| Crystal | Space group | Method | Result |
|---|---|---|---|
| Na₃ScB₂O₆ | P3̄ | r2SCAN | volume of the conventional unit cell (Z = 1) 138.1 Å³ |
| BiAuO₂ | P2₁/m | r2SCAN+D3(BJ) | volume of the conventional unit cell (8 atoms) 137.6 Å³ |
| PbPtSeTe | R3m | PBEsol | volume of the conventional unit cell (hexagonal axes) 299.3 Å³; number of atoms in the cell 12 |
| CrSi | P213 | PBEsol | volume of the conventional unit cell 94.08 Å³; number of formula units Z 4 |
| C₁₆H₁₆BrF₃O₂ | P2₁ | r2SCAN+rVV10 | volume of the conventional unit cell 716.7 Å³; number of atoms in the cell 76 |
| Bi₂HgRb₂Cs₂ | R3̄m | HSE06 | volume of the conventional unit cell (hexagonal axes) 1178 Å³; number of atoms in the cell 21; volume per atom 56.10 Å³ |
| Ga₃La₄ | R3̄ | r2SCAN+SOC | volume of the conventional unit cell (hexagonal axes, Z = 6) 1176 Å³ |
| ScLaO₃ | I4/mcm | r2SCAN | volume of the conventional unit cell (Z = 4) 263.7 Å³ |